Formula & Symmetry & Functional & Calculated band gap [eV] \\
\hline
orthorhombic Nb6Rh5Ir & Immm, #71 & r2SCAN meta-GGA & 0.00 \\
monoclinic CaAg2Au8 & C2/m, #12 & r2SCAN meta-GGA & 0.00 \\